K₂SiO₂N₂H₄ [P2₁/c, #14]; DFT-r2SCAN; effective electron mass at 6° to the [10−1] direction: 0.50 m_0; conduction-band effective mass normal to that direction: 0.48 m_0
EuSnF7 [P21]; DFT-r2SCAN; 5p orbital population per Sn atom (occupied states): 0.6; tin 5p band centre (filled states only, valence band top at zero): -4.35 eV; 2p orbital population per F atom (occupied states): 5.6; fluorine 2p band centre (filled states only, valence band top at zero): -2.57 eV
Ta₂AlO₆ [P4₂/mnm, #136]; HSE06, on the structure from r2SCAN, of the electrons alone, at long wavelengths; refractive index anisotropy (Δn): 0.820; refractive index: 2.429
Ca₂GeO₄(010) on a ZnO(11-20) substrate, lattice match 2; r2SCAN+rVV10; work of separation per unit area: 1.27 J/m²; minimum interfacial distance: 1.89 Å; dipole potential step across the interface: -1.60 eV
Mg2Pb5S5Se2 [Cm], Cl substituting for S (site 5 of 5), 1 in 15; DFT-HSE06 (remark: doubtful: it includes the strain energy of another functional's geometry); substitution energy: -0.19 eV
ZnMg₃CdSTe₄ [Cm, #8]; DFT-HSE06; mean atomic volume: 30.8 A^3/atom
Ga₃KRb₂F₁₂ [R-3m, #166]; DFT-r2SCAN; DOS effective mass md* of the conduction band: 0.56 m_0; effective density of states at the conduction band edge at 300 K: 1.1e+19 cm⁻³; energy separation between the two lowest conduction bands: 3.38 eV; hole effective mass mp*: 28 m_0; m*_DOS,h: 44 m_0; NV (300 K): 7.4e+21 cm⁻³
MnZrSi₂(001) surface [Immm, #71], terminated by Si over Si and 4 Mn; DFT-r2SCAN; WF: 4.81 eV
NiRbAsBr₆ [P312, #149]; r2SCAN+U+rVV10; NV (300 K): 8.2e+20 cm⁻³; separation of the two highest valence bands in the VBM spin channel: 0.25 eV; ΔE to VB top of opposite spin: 0.05 eV
HfY₄P₅ [I4/mmm, #139]; DFT-r2SCAN; ρ × λ (worst axis): 37.8 ×10⁻¹⁶ Ω m²
GaZnZr₄N₂ [P-6m2, #187]; DFT-r2SCAN; imaginary dielectric function ε2 (interband only) at 0.5 eV: 45; imaginary dielectric function ε2 (interband only) at 0.75 eV: 36; imaginary dielectric function ε2 (interband only) at 1 eV: 41; imaginary dielectric function ε2 (interband only) at 1.25 eV: 37; imaginary dielectric function ε2 (interband only) at 1.5 eV: 27; imaginary dielectric function ε2 (interband only) at 2 eV: 18
ZnCuZr₂ [P4/mmm, #123]; DFT-r2SCAN; imaginary dielectric function ε2 (interband only) at 0.5 eV: 36; imaginary dielectric function ε2 (interband only) at 0.75 eV: 36; imaginary dielectric function ε2 (interband only) at 1 eV: 35; imaginary dielectric function ε2 (interband only) at 1.25 eV: 29; imaginary dielectric function ε2 (interband only) at 1.5 eV: 24; imaginary dielectric function ε2 (interband only) at 2 eV: 21
T-YTaO4 [I41/a], Zr on Y's site, in the growth that favours it most; r2SCAN with HSE06 band edges; midgap formation energy: -0.83 eV
CuPt-ordered GaInAs₂; r2SCAN+SOC (remark: The undoped crystal's own electrons and holes change the coefficient by 10 μV/K or more up to 10¹⁸ per cm³ at 300 K, up to 10¹⁹ at 600 K and up to 10¹⁹ at 900 K, and the second set's often at heavier doping and lower temperature too. Those values, of which some even have their sign reversed, hang on the gap, and on giving electrons and holes the same relaxation time. r2SCAN usually makes a gap too narrow. HSE06 gives these bands a gap of 0.38 eV); undoped conductivity σ along lattice vector a divided by scattering time τ at 300 K: 0.13 ×10¹⁸ per Ω m s; undoped conductivity σ along lattice vector a divided by scattering time τ at 600 K: 0.72 ×10¹⁸ per Ω m s; undoped conductivity σ along lattice vector a divided by scattering time τ at 900 K: 1.7 ×10¹⁸ per Ω m s; intrinsic σ/τ along c at 300 K: 0.072 ×10¹⁸ per Ω m s; intrinsic σ/τ along c at 600 K: 0.41 ×10¹⁸ per Ω m s; intrinsic σ/τ along c at 900 K: 0.92 ×10¹⁸ per Ω m s
beta-GaNaO₂, Vac_O defect, site 4a at 0.04 0.59 0.36, in the growth that favours it most; r2SCAN with HSE06 band edges (remark: further charges may be stable); E_form at the VBM (q = +2): -3.66 eV; E_form at the VBM (q = +1): -1.44 eV; E_form at the VBM (q = 0): 0.54 eV
SrNiPdSb2 [P4/nmm]; DFT-r2SCAN; imaginary dielectric function ε2 (interband only) at 3 eV: 6.9; imaginary dielectric function ε2 (interband only) at 5 eV: 9.2
Sr2Au2Sn [Immm]; DFT-r2SCAN; ratio of absorption cross-section to particle volume for a small sphere suspended in water at wavelengths of 400 to 700 nm: 27 μm²/μm³; ratio of absorption cross-section to particle volume for a small sphere suspended in water at wavelengths of 700 to 1350 nm: 4.0 μm²/μm³
Ga₂Sr₃O₆ [R3, #146]; DFT-HSE06; calculated smallest direct gap: 4.55 eV; calculated band gap including spin-orbit coupling: 4.54 eV
RuPt [Pmmn]; DFT-r2SCAN; minimum ruthenium–platinum bond distance d_min: 2.65 Å
Rb2AgHCl6 [P21/c]; r2SCAN+rVV10; calculated band-gap energy: 1.30 eV
fcc Ni; DFT (LDA); net magnetic moment μ: 0.60 μB/atom; vs measured: saturation moment per atom = 0.6 μB (bulk value)
PtY₆P₂Se₃ [C2/m, #12]; DFT-r2SCAN; mean Bader charge on yttrium atoms: 1.79 e; mean Bader charge on platinum atoms: -2.23 e; mean Bader charge on phosphorus atoms: -2.01 e; mean Bader charge on selenium atoms: -1.50 e
Y₄SeTe₅ [C2/m, #12], +1.2% biaxial strain in the (010) plane; DFT-r2SCAN; mean atomic volume: 34.8 A^3/atom
Ba₃W₂O₉(11-20) covered by Ti(10-10); r2SCAN+rVV10 with HSE06 band edges (remark: this method failed a lab check: a barrier's change between two metals on one substrate); Schottky barrier Φn: 0.74 eV; Schottky barrier Φp: 4.18 eV